BiSbTe2O7 (C2/m, no. 12) | PBEsol | energy relative to the C2 order: 0.656 meV/atom